First-principles data

compound; space group; method; result
NiRhO4; I4_1md; r2SCAN+U; "wavelength (dip in reflectance) 460 nm; reflectance (dip in reflectance) 22 %"
LaSb5O12; R-3m; r²SCAN; "rms displacement at 298 K (La, c) 0.066 Å; rms displacement at 298 K (La, perpendicular to c) 0.079 Å; rms displacement at 298 K (Sb, c) 0.063 Å; rms displacement at 298 K (Sb, perpendicular to c) 0.066 Å; rms displacement at 298 K (O, c) 0.086 Å; rms displacement at 298 K (O, perpendicular to c) 0.089 Å"